Simulation summary

We ran DFT-r2SCAN on the Ca-Zn-Al compound Ca₈Zn₂Al (Immm) and found that its energy above hull is 91 meV/atom, its cohesive energy is 2.17 eV/atom, its states at Fermi level is 0.69 per eV per atom, its unenhanced Sommerfeld coefficient is 18.0 mJ/(mol K²) and its density is 2.29 g/cm³.